Calculated properties

Calculations on p-type carriers in hexagonal BaCdGe in P6₃/mmc, hexagonal with r2SCAN+SOC (remark: The undoped crystal's own electrons and holes change the coefficient by 10 μV/K or more up to 10²⁰ per cm³ at 300 K, up to 10²⁰ at 600 K and up to 10²⁰ at 900 K, and the second set's often at heavier doping and lower temperature too. Those values, of which some even have their sign reversed, hang on the overlap, and on giving electrons and holes the same relaxation time. r2SCAN can close a real gap. HSE06 gives these bands no gap) yield a S at carrier concentration 1e+19 cm⁻³ and T = 900 K of 0 uV/K, a S at carrier concentration 1e+20 cm⁻³ and T = 900 K of 16 uV/K and a S at carrier concentration 1e+21 cm⁻³ and T = 900 K of 55 uV/K. Calculations on holes in PtGeS in Pca21 with r2SCAN+SOC (remark: The undoped crystal's own electrons and holes change the coefficient by 10 μV/K or more up to 10¹⁸ per cm³ at 900 K, and the second set's often at heavier doping and lower temperature too. Those values hang on the gap, and on giving electrons and holes the same relaxation time. r2SCAN usually makes a gap too narrow. HSE06 gives these bands a gap of 1.39 eV) yield a S at carrier concentration 1e+18 cm⁻³ and T = 900 K of 622 uV/K, a S at carrier concentration 1e+19 cm⁻³ and T = 900 K of 533 uV/K, a S at carrier concentration 1e+20 cm⁻³ and T = 900 K of 339 uV/K and a S at carrier concentration 1e+21 cm⁻³ and T = 900 K of 156 uV/K. With HSE06+SOC, we obtain for p-type carriers in monoclinic Ba₂SnOF₆ in Cc, monoclinic (remark: The holes are so heavy that they may hop rather than move in bands, which the calculation assumes) a S at carrier concentration 1e+18 cm⁻³ and T = 900 K of 783 uV/K, a S at carrier concentration 1e+19 cm⁻³ and T = 900 K of 584 uV/K, a S at carrier concentration 1e+20 cm⁻³ and T = 900 K of 386 uV/K and a S at carrier concentration 1e+21 cm⁻³ and T = 900 K of 183 uV/K. With HSE06+SOC, we obtain for electrons in RbLiMoO4 in Cc (remark: The electrons are so heavy that they may hop rather than move in bands, which the calculation assumes) a S at carrier concentration 1e+18 cm⁻³ and T = 900 K of -833 uV/K, a S at carrier concentration 1e+19 cm⁻³ and T = 900 K of -635 uV/K, a S at carrier concentration 1e+20 cm⁻³ and T = 900 K of -436 uV/K and a S at carrier concentration 1e+21 cm⁻³ and T = 900 K of -237 uV/K. With r2SCAN+SOC, we obtain for p-type carriers in tetragonal Zn₃BeSe₄ in I4̄2m, tetragonal a S at carrier concentration 1e+18 cm⁻³ and T = 900 K of 677 uV/K, a S at carrier concentration 1e+19 cm⁻³ and T = 900 K of 480 uV/K, a S at carrier concentration 1e+20 cm⁻³ and T = 900 K of 288 uV/K and a S at carrier concentration 1e+21 cm⁻³ and T = 900 K of 133 uV/K. With r2SCAN+SOC, we obtain for holes in PtTiO4 in I41md (remark: The undoped crystal's own electrons and holes change the coefficient by 10 μV/K or more up to 10¹⁹ per cm³ at 900 K, and the second set's often at heavier doping and lower temperature too. Those values hang on the gap, and on giving electrons and holes the same relaxation time. r2SCAN usually makes a gap too narrow. HSE06 gives these bands a gap of 2.34 eV) a S at carrier concentration 1e+18 cm⁻³ and T = 900 K of 168 uV/K, a S at carrier concentration 1e+19 cm⁻³ and T = 900 K of 558 uV/K, a S at carrier concentration 1e+20 cm⁻³ and T = 900 K of 379 uV/K and a S at carrier concentration 1e+21 cm⁻³ and T = 900 K of 188 uV/K. With HSE06+SOC, we obtain for p-type carriers in orthorhombic SrRh₂B₂ in Fddd, orthorhombic a S at carrier concentration 1e+18 cm⁻³ and T = 900 K of 18 uV/K, a S at carrier concentration 1e+19 cm⁻³ and T = 900 K of 19 uV/K, a S at carrier concentration 1e+20 cm⁻³ and T = 900 K of 22 uV/K and a S at carrier concentration 1e+21 cm⁻³ and T = 900 K of 45 uV/K. With r2SCAN+SOC, we obtain for electrons in Ba4Zr3O10 in I4/mmm a S at carrier concentration 1e+18 cm⁻³ and T = 900 K of -618 uV/K, a S at carrier concentration 1e+19 cm⁻³ and T = 900 K of -420 uV/K, a S at carrier concentration 1e+20 cm⁻³ and T = 900 K of -230 uV/K and a S at carrier concentration 1e+21 cm⁻³ and T = 900 K of -109 uV/K. With r2SCAN+SOC, we obtain for p-type carriers in monoclinic La₂SiO₄(CN₂) in P2₁/c, monoclinic a S at carrier concentration 1e+18 cm⁻³ and T = 900 K of 800 uV/K, a S at carrier concentration 1e+19 cm⁻³ and T = 900 K of 602 uV/K, a S at carrier concentration 1e+20 cm⁻³ and T = 900 K of 404 uV/K and a S at carrier concentration 1e+21 cm⁻³ and T = 900 K of 208 uV/K. With HSE06+SOC, we obtain for p-type carriers in triclinic In₂(C₂O₄)(SeO₃)₂·4H₂O in P1̄, triclinic a S at carrier concentration 1e+18 cm⁻³ and T = 900 K of 742 uV/K, a S at carrier concentration 1e+19 cm⁻³ and T = 900 K of 543 uV/K, a S at carrier concentration 1e+20 cm⁻³ and T = 900 K of 345 uV/K and a S at carrier concentration 1e+21 cm⁻³ and T = 900 K of 147 uV/K. Calculations on n-type conduction in CaGeO₃ wollastonite in P1̄, triclinic with r2SCAN+SOC yield a S at carrier concentration 1e+18 cm⁻³ and T = 900 K of -538 uV/K, a S at carrier concentration 1e+19 cm⁻³ and T = 900 K of -342 uV/K and a S at carrier concentration 1e+20 cm⁻³ and T = 900 K of -160 uV/K. With r2SCAN+SOC, we obtain for p-type carriers in orthorhombic perovskite NdScO₃ a S at carrier concentration 1e+18 cm⁻³ and T = 900 K of 848 uV/K, a S at carrier concentration 1e+19 cm⁻³ and T = 900 K of 650 uV/K, a S at carrier concentration 1e+20 cm⁻³ and T = 900 K of 452 uV/K and a S at carrier concentration 1e+21 cm⁻³ and T = 900 K of 256 uV/K.